Computed values

formula	space group	system	experiment	theory	result
PdInF$_{6}$	P-1	-	-	r2SCAN	molar heat capacity at constant volume at 50 K 36.8 J/(mol K); molar heat capacity at constant volume at 100 K 87.2 J/(mol K); molar heat capacity at constant volume at 200 K 144.0 J/(mol K); molar heat capacity at constant volume at 298 K 168.8 J/(mol K); molar heat capacity at constant volume at 600 K 190.4 J/(mol K); molar heat capacity at constant volume at 1000 K 196.0 J/(mol K)
Sc$_{6}$Co$_{2}$Ga	Immm	-	-	r2SCAN	energy above the hull (EAH) 28 meV atom⁻¹; cohesive energy per atom 4.35 eV per atom; Fermi-level density of states 0.81 per eV per atom; band-structure Sommerfeld coefficient γ$_{band}$ 17.10 mJ/(mol K²); crystallographic density D$_{x}$ 4.36 g/cm3
ReCl3	R-3m	-	heat capacity 92.4 J/(mol K) (298 K)	r²SCAN+rVV10	molar heat capacity at constant volume at 50 K 22.8 J/(mol K); molar heat capacity at constant volume at 100 K 52.4 J/(mol K); molar heat capacity at constant volume at 200 K 81.2 J/(mol K); molar heat capacity at constant volume at 298 K 90.4 J/(mol K); molar heat capacity at constant volume at 600 K 97.2 J/(mol K); molar heat capacity at constant volume at 1000 K 98.8 J/(mol K)
Ti$_{6}$Al$_{3}$CN$_{2}$	C2/m	at the lattice parameters of Hf$_{6}$Al$_{3}$CN$_{2}$	-	PBEsol+DMFT	electronic specific heat coefficient 23.00 mJ/(mol K²)
La$_{3}$Pd$_{20}$Ge$_{6}$	Fm-3m	-	-	r2SCAN	energy above the hull (EAH) 0.0 meV atom⁻¹; cohesive energy per atom 4.71 eV per atom; Fermi-level density of states 0.38 per eV per atom; band-structure Sommerfeld coefficient γ$_{band}$ 25.8 mJ/(mol K²); crystallographic density D$_{x}$ 10.04 g/cm3
CsYbS$_{2}$	P6$_{3}$/mmc	-	-	r²SCAN+rVV10	molar heat capacity at constant volume at 50 K 37.6 J/(mol K); molar heat capacity at constant volume at 100 K 68.0 J/(mol K); molar heat capacity at constant volume at 200 K 89.2 J/(mol K); molar heat capacity at constant volume at 298 K 94.8 J/(mol K); molar heat capacity at constant volume at 600 K 98.4 J/(mol K); molar heat capacity at constant volume at 1000 K 99.2 J/(mol K)
Ba$_{4}$Pt$_{2}$Ga$_{3}$	C2/m	-	-	r2SCAN	energy above the hull (EAH) 103 meV atom⁻¹; cohesive energy per atom 3.75 eV per atom; Fermi-level density of states 0.55 per eV per atom; band-structure Sommerfeld coefficient γ$_{band}$ 11.70 mJ/(mol K²); crystallographic density D$_{x}$ 7.04 g/cm3; formation energy with SOC -0.626 eV per atom
Ag$_{3}$F	Pmm2	-	-	r2SCAN	energy above the hull (EAH) 87 meV atom⁻¹; cohesive energy per atom 2.92 eV per atom; Fermi-level density of states 0.17 per eV per atom; band-structure Sommerfeld coefficient γ$_{band}$ 1.60 mJ/(mol K²); crystallographic density D$_{x}$ 8.86 g/cm3
ScCoB4	Pbam	-	-	r2SCAN	phonon entropy S$_{ph}$(50 K) 1.2 J/(mol K); phonon entropy S$_{ph}$(100 K) 9.0 J/(mol K); phonon entropy S$_{ph}$(200 K) 39.0 J/(mol K); phonon entropy S$_{ph}$(298 K) 70.8 J/(mol K); phonon entropy S$_{ph}$(600 K) 150.0 J/(mol K); phonon entropy S$_{ph}$(1000 K) 220.2 J/(mol K)
NbRuPdCu	Pmmm	-	-	PBEsol+DMFT	electronic specific heat coefficient 2.224 mJ/(mol K²)
beta-GeS$_{2}$	P2$_{1}$/c	-	GeS2 (orthorhombic, Fdd2): standard entropy 87.4 J/(mol K) (298 K)	r²SCAN+rVV10	phonon entropy S$_{ph}$(50 K) 12.6 J/(mol K); phonon entropy S$_{ph}$(100 K) 31.8 J/(mol K); phonon entropy S$_{ph}$(200 K) 64.2 J/(mol K); phonon entropy S$_{ph}$(298 K) 88.8 J/(mol K); phonon entropy S$_{ph}$(600 K) 137.1 J/(mol K); phonon entropy S$_{ph}$(1000 K) 174.6 J/(mol K)
Cr$_{2}$IrPt	Pmm2	-	-	r2SCAN	energy above the hull (EAH) 63 meV atom⁻¹; cohesive energy per atom 5.24 eV per atom; Fermi-level density of states 0.69 per eV per atom; band-structure Sommerfeld coefficient γ$_{band}$ 6.48 mJ/(mol K²); crystallographic density D$_{x}$ 14.6 g/cm3; formation energy with SOC -0.295 eV per atom
Mn$_{3}$Fe	Pmmm	-	-	r2SCAN	energy above the hull (EAH) 40 meV atom⁻¹; cohesive energy per atom 3.55 eV per atom; Fermi-level density of states 0.66 per eV per atom; band-structure Sommerfeld coefficient γ$_{band}$ 6.20 mJ/(mol K²); crystallographic density D$_{x}$ 6.92 g/cm3
Ti$_{4}$TaB$_{6}$	Cmmm	-	-	r²SCAN+DMFT at 600 K with a fixed double counting	relative DMFT spectral weight of the magnetic ions at the poorer gap edge (taken as 0 for no gap or a gap set by a wide band) 0.00 %; electronic heat capacity coefficient by DMFT 11.7 mJ/(mol K²)
TiTaCSe$_{2}$	P3m1	-	-	PBEsol+DMFT	electronic specific heat coefficient 4.520 mJ/(mol K²)
CuAl$_{8}$	I4/mmm	-	-	r2SCAN	energy above the hull (EAH) 54 meV atom⁻¹; cohesive energy per atom 3.64 eV per atom; Fermi-level density of states 0.34 per eV per atom; band-structure Sommerfeld coefficient γ$_{band}$ 7.20 mJ/(mol K²); crystallographic density D$_{x}$ 3.36 g/cm3
NaZn13-type BaCu$_{13}$	-	-	-	r2SCAN	phonon entropy S$_{ph}$(50 K) 42 J/(mol K); phonon entropy S$_{ph}$(100 K) 158 J/(mol K); phonon entropy S$_{ph}$(200 K) 351 J/(mol K); phonon entropy S$_{ph}$(298 K) 480 J/(mol K); phonon entropy S$_{ph}$(600 K) 718 J/(mol K); phonon entropy S$_{ph}$(1000 K) 896 J/(mol K)
SrCa5O6	C2/m	-	-	r2SCAN	molar heat capacity at constant volume at 50 K 24 J/(mol K); molar heat capacity at constant volume at 100 K 106 J/(mol K); molar heat capacity at constant volume at 200 K 214 J/(mol K); molar heat capacity at constant volume at 298 K 254 J/(mol K); molar heat capacity at constant volume at 600 K 287 J/(mol K); molar heat capacity at constant volume at 1000 K 295 J/(mol K)
W3Mo3Al2	R32	-	-	r2SCAN	energy above the hull (EAH) 14 meV atom⁻¹; cohesive energy per atom 6.17 eV per atom; Fermi-level density of states 0.44 per eV per atom; band-structure Sommerfeld coefficient γ$_{band}$ 8.40 mJ/(mol K²); crystallographic density D$_{x}$ 12.16 g/cm3; formation energy with SOC -0.157 eV per atom
FeGe$_{2}$	P4$_{2}$/mnm	-	FeGe2 (tetragonal, I4/mcm): density 7.7 g/cm³	r2SCAN	energy above the hull (EAH) 202 meV atom⁻¹; cohesive energy per atom 3.97 eV per atom; Fermi-level density of states 0.015 per eV per atom; band-structure Sommerfeld coefficient γ$_{band}$ 0.09 mJ/(mol K²); crystallographic density D$_{x}$ 6.71 g/cm3
Zr$_{2}$RuVN$_{4}$	P3m1	at the lattice parameters of Zr$_{2}$NbVN$_{4}$	-	PBEsol+DMFT	electronic specific heat coefficient 19.040 mJ/(mol K²)
La3AgSnSe7	P63	-	-	r²SCAN+rVV10	phonon entropy S$_{ph}$(50 K) 74 J/(mol K); phonon entropy S$_{ph}$(100 K) 199 J/(mol K); phonon entropy S$_{ph}$(200 K) 377 J/(mol K); phonon entropy S$_{ph}$(298 K) 490 J/(mol K); phonon entropy S$_{ph}$(600 K) 695 J/(mol K); phonon entropy S$_{ph}$(1000 K) 847 J/(mol K)
Sc$_{4}$Ni$_{3}$Cu$_{2}$	C2/m	-	-	r2SCAN	energy above the hull (EAH) 95 meV atom⁻¹; cohesive energy per atom 4.50 eV per atom; Fermi-level density of states 0.70 per eV per atom; band-structure Sommerfeld coefficient γ$_{band}$ 14.85 mJ/(mol K²); crystallographic density D$_{x}$ 5.67 g/cm3
YC	C2/m	-	-	r²SCAN+rVV10	energy above the hull (EAH) 107 meV atom⁻¹; cohesive energy per atom 6.40 eV per atom; Fermi-level density of states 0.48 per eV per atom; band-structure Sommerfeld coefficient γ$_{band}$ 2.26 mJ/(mol K²); crystallographic density D$_{x}$ 4.68 g/cm3